Computed values

formula & symmetry & method & result \\
\hline
Li2 Sb1 Te1 & Amm2, orthorhombic & GGA-PBEsol & lowest zone-centre optic mode frequency (negative when imaginary) 60.15 1/cm \\
Cu1 La1 N1 O1 & P4/nmm, tetragonal & HSE & calculated energy band gap 0.00 eV \\
Ru-Zn compound RuZn & Pm-3m, cubic & r²SCAN & site magnetic moment (max.) 1.09 μ_B; saturation magnetic polarisation Js 0.50 T; magnitude of the spin polarisation P at the Fermi energy 49 %; energy advantage of parallel spin alignment over the best alternative arrangement 28 meV per magnetic atom \\
SiB3(110) covered by Cu2MgSiSe4(010) & - & r2SCAN+rVV10 with HSE06 band edges & valence band offset Ev(film) − Ev(substrate) 0.08 eV; conduction band offset Ec(film) − Ec(substrate) 0.01 eV \\